Ni₂S (Cmcm) by r²SCAN+rVV10 (remark: without LO-TO splitting) => ω_max(Γ) 371 cm⁻¹
AgAu₃Cu₂Sn₂ (Pm), neutral vacant Cu site (Va_Cu) (next to 1 Ag, 3 Au, 2 Cu and 4 Sn), cell size N_atoms = 32 by DFT-PBEsol => mean density of states in a window of roughly ±0.4 eV centred on EF 0.335 states/eV per atom
HfFe4P2 (P42/mnm), (301) surface by DFT (r2SCAN) => electron work function 4.31 eV
K2Si2O5 (Cc) by hybrid DFT (HSE06) => calculated smallest direct gap 6.17 eV, calculated fundamental gap including spin–orbit effects 6.17 eV
BeCu2Cl4 (I-42m), at 4 GPa by PET-OMat-S (machine-learned potential) => lowest ω_opt(Γ) (< 0 if imaginary) 54.78 cm⁻¹
rhombohedral LaOF, electron carriers by HSE06+SOC => thermopower at 300 K for a doping level of 1e+18 cm⁻³ -654 μV K⁻¹, thermopower at 300 K for a doping level of 1e+19 cm⁻³ -456 μV K⁻¹, thermopower at 300 K for a doping level of 1e+20 cm⁻³ -258 μV K⁻¹, thermopower at 300 K for a doping level of 1e+21 cm⁻³ -73 μV K⁻¹
Zr3Ni20B6 (Fm-3m) by DFT (r2SCAN) => enthalpy of formation -0.43 eV atom⁻¹
ZrNb₂Sb (Cmcm) by DFT (r2SCAN) => Sb 5p orbital occupancy per atom 3.5, occupied Sb 5p band centre relative to EF -3.95 eV
C₁₇H₁₁Cl₂CuHgN₅ (P1̄) by r²SCAN+rVV10 => cell volume per atom 11.8 Å3/atom
La₃VO₆ (Cmc2₁) by r²SCAN+U => switching energy barrier ΔE (upper limit) 278 meV per atom
SrPr4Sn15 (P4/mmm), interstitial N by DFT (r2SCAN) (remark: 4f moments left out) => relaxation volume of one N interstitial 30.5 Å3, Δμ_tot of the cell upon incorporation of a single N atom 0.00 μB
amorphous HZO (Zr:Hf = 57:43) by r²SCAN+rVV10 (remark: a learned potential made the glass) => optical dielectric constant 4.68, relative permittivity εr (static) 24.8
Co3Sn3Ge3IrTe6 (R-3), (10-11) surface, no spin by DFT (r2SCAN) => electron work function 4.58 eV
Bi₂Cu₂ZrO₄S₂ (I4/mmm) by DFT (r2SCAN) => mean Bader atomic volume of bismuth 17.8 Å3, mean Bader atomic volume of copper 11.8 Å3, mean Bader atomic volume of zirconium 10.2 Å3, mean Bader atomic volume of oxygen 12.1 Å3, mean Bader atomic volume of sulfur 21.1 Å3
RbLiU₂Se₅ (I4/mcm) by r²SCAN+rVV10 => mean Bader atomic volume of rubidium 26.5 Å3, mean Bader atomic volume of lithium 3.7 Å3, mean Bader atomic volume of uranium 20.1 Å3, mean Bader atomic volume of selenium 32.3 Å3
NiCrSe₄ (P2/m) by hybrid DFT (HSE06) => calculated bandgap 0.00 eV
YMnGe (Pnma) by DFT (r2SCAN) => Y root mean square displacement (1D RMSD) at 0 K 0.038 Å, Mn root mean square displacement (1D RMSD) at 0 K 0.046 Å, Ge root mean square displacement (1D RMSD) at 0 K 0.041 Å
AgWSbO₆ (P3̄1c), at a temperature of 600 K by DFT (r2SCAN) => κ-weighted median phonon group velocity for transport along the least conductive direction 1.1 km s⁻¹, median lifetime of heat-carrying phonons along the direction of lowest thermal conductivity 2.4 ps
(201)-oriented Nb₃B₂ surface (P4/mbm) by DFT (r2SCAN) => electron work function 4.20 eV; vs experiment: Nb3B2 (P4/mbm): work function 3.35 eV (extrapolated to 0 K from linear high-temperature dependence)
high-temperature Y(BH₄)₃ by DFT (r2SCAN) => η of the EFG at H 0.21, absolute value of eQV_zz/h at the hydrogen nucleus 0.119 MHz, max. NQR freq. (H) 0.096 MHz
Zn2GeSiAs4 (I-42m) by DFT (r2SCAN) => average phonon frequency 194 cm⁻¹, Debye temperature ΘD based on the mean phonon frequency ⟨ω⟩ 372 K, max. phononic bandgap width 83 cm⁻¹, vibrational energy at 0 K 36.1 meV per atom, cv at 298 K 0.345 J g⁻¹ K⁻¹
IrSi(101) on InAs(110) by r²SCAN+rVV10 (remark: this method failed a lab check: work of separation) => interface separation energy 1.48 J/m^2
La4YTe5 (I4/mmm) by r²SCAN+rVV10 => L* 51, CIELAB red-green coordinate a* 10, yellowness (b*) 13, CIELAB chroma 17
L10 PtZn (P4/mmm) by DFT (r2SCAN) => compression modulus 198 GPa